{"formula": "SrBe6ON4", "sg": "C2/c", "xc": "HSE06", "calculated band gap [eV]": 4.51}
{"formula": "orthorhombic Ca2SnGe", "sg": "Amm2, No. 38", "xc": "r²SCAN", "Ca 3d contribution to N(EF) in states per eV per Ca atom": 0.38, "Sn 5s contribution to N(EF) in states per eV per Sn atom": 0.028, "Sn 5p contribution to N(EF) in states per eV per Sn atom": 0.26, "Ge 4s contribution to N(EF) in states per eV per Ge atom": 0.032, "Ge 4p contribution to N(EF) in states per eV per Ge atom": 0.28}
{"formula": "Mg4Sn2Bi", "sg": "P21/m", "xc": "r²SCAN", "bandwidth of hyperbolic dispersion [eV]": 0.00, "mean imaginary part of the interband dielectric function from 800 to 2500 nm": 50}
{"formula": "film of hexagonal zirconium diboride (10-11) on cubic ScPtSb(110)", "xc": "r2SCAN+rVV10", "remark": "this method failed a lab check: work of separation", "work per unit area to separate the interface into two free surfaces [J/m2]": 2.46}
{"formula": "monoclinic Cd2Ge2As3P", "sg": "C2, No. 5", "xc": "r2SCAN + SOC", "remark": "The undoped crystal's own electrons and holes change the coefficient by 10 μV/K or more up to 10¹⁸ per cm³ at 600 K and up to 10¹⁹ at 900 K, and the second set's often at heavier doping and lower temperature too. Those values hang on the gap, and on giving electrons and holes the same relaxation time. r2SCAN usually makes a gap too narrow. HSE06 gives these bands a gap of 0.83 eV", "undoped Seebeck coefficient at 300 K [uV/K]": -459, "undoped Seebeck coefficient at 600 K [uV/K]": -259, "undoped Seebeck coefficient at 900 K [uV/K]": -174}
{"formula": "monoclinic Gd3ReO8", "sg": "P21/c, No. 14", "xc": "r²SCAN", "EFG tensor eigenvalue Vzz for Re [×10²¹ V/m²]": 11.3, "asymmetry parameter η of the Re EFG tensor": 0.75, "magnitude of CQ(Re) [MHz]": 532, "max. NQR freq. (Re) [MHz]": 147}
{"formula": "MgMn3TiO8", "sg": "Cm", "xc": "r2SCAN+U", "ΘCW [K]": -25}
{"formula": "trigonal Pb2SnSSe2(11-20) surface", "sg": "P-3m1, No. 164", "case": "8.5 Å film", "xc": "SG4", "valence band maximum below the vacuum level [eV]": 4.19}